Calculated properties

Crystal	Symmetry	Theory	Unit cell volume (hexagonal axes) [Å³]	Number of atoms in the cell
RbLi2YCl6	R-3, no. 148	PBEsol	852.3	30